{"compound": "Fm-3m CaO(100) on Fm-3m HoN(100), fit 2", "method": "r2SCAN+rVV10", "interfacial work of separation [J m⁻²]": 0.533, "shortest film–substrate distance [Å]": 2.53, "interface dipole potential [eV]": -0.906}